DFT results

Within HLE16, C6H14S5 [C2, monoclinic] (external pressure of 3 GPa) is found to have a directionally averaged hole effective mass (harmonic mean) of 2.168 mₑ.
Ba1 I1 Lu1 O6 [P312, trigonal] was studied in PBEsol+D3(BJ), where its calculated electronic band gap equals 1.80 eV.
Zr3TaFe4 [P4/mmm] was studied in r²SCAN + SOC, where its anisotropy constant K equals 1.19 MJ/m³ and its MAE equals 0.23 meV per magnetic atom.
Hf3 N6 Ru1 Zr2 [P3m1, trigonal] was studied in r2SCAN, where its density of states within about 0.4 eV of the Fermi energy equals 0.302 states/eV per atom.
Ge1 V6 W1 [Pm-3, cubic] was studied in PET-OMat-S (machine-learned potential), where its minimum optical phonon frequency ω_min at the Γ point (imaginary modes negative) equals 113.9 cm-1.
Pb3 Si1 Zr5 [P63/mcm, hexagonal] was studied in r2SCAN, where its compression modulus equals 109 GPa.
Cr2 K2 O8 Pb1 [R-3m, rhombohedral] was studied in r2SCAN, where its elastic stiffness constant C11 equals 68.2 GPa, its elastic stiffness constant C12 equals 33.4 GPa, its elastic stiffness constant C13 equals 30.7 GPa, its elastic stiffness constant C33 equals 92.2 GPa, its elastic stiffness constant C44 equals 19.4 GPa and its elastic stiffness constant C14 equals 0.0 GPa.
Within r²SCAN+U, Cr1 Cs2 N5 O15 [P3221, trigonal] is found to have a site-projected magnetic moment of Cr of 2.45 Bohr magnetons.
Within r²SCAN+U, Sr2CrF6 [P42/mnm] (remark: has imaginary modes) is found to have a largest imaginary phonon frequency of -125 cm-1, a maximum phonon wavenumber of 476 cm-1 and a maximum ω_LO(Γ) of 475 cm-1.
Within r2SCAN, a (10-13) slab of B5 Be1 Y2 Zr1 [P-6m2, hexagonal] is found to have an E_surf of 1.87 J/m^2.
sudovikovite (platinum diselenide) was studied in r²SCAN+rVV10, where its occupation n_5d per Pt atom equals 8.4, its barycentre of the filled part of the Pt 5d band referenced to the Fermi energy equals -4.60 eV, its occupation n_4p per Se atom equals 4.3 and its barycentre of the filled part of the Se 4p band referenced to the Fermi energy equals -4.10 eV.
A Zn-on-Ga antisite (Zn_Ga) in defect chalcopyrite zinc gallium telluride [I-4, tetragonal] (2c site (0, 0.5, 0.25), most favorable growth conditions for this defect) was studied in r²SCAN+rVV10 with HSE06 band edges, where its ΔE_f(q = 0) with the Fermi energy at the VBM equals 0.88 eV and its ΔE_f(q = -1) with the Fermi energy at the VBM equals 0.92 eV.
Within r2SCAN, As2 Ba1 O8 Sr2 [R-3m, rhombohedral] is found to have an occupation n_5p per Ba atom of 5.9, a mean energy of the filled barium 5p states measured from the valence band edge of -9.55 eV, an occupation n_4s per As atom of 0.5, a mean energy of the filled arsenic 4s states measured from the valence band edge of -7.41 eV, an occupation n_4p per As atom of 1.2 and a mean energy of the filled arsenic 4p states measured from the valence band edge of -4.00 eV.
Within r2SCAN, a (101) slab of As2 Ir2 Sr1 [I4/mmm, tetragonal] (outermost layer As, subsurface Ir) is found to have a work function of 4.00 eV.
Within r²SCAN+rVV10, As3 Se4 Te1 Y8 [R-3m, rhombohedral] is found to have a Re ε_r at 633 nm wavelength of 0.90 and an imaginary part of the relative permittivity at 633 nm of 1.8.
A neutral N vacancy in Sr3GaN3 [P63/m] (N-rich) was studied in r2SCAN, where its ΔE_f without atomic relaxation equals 1.74 eV.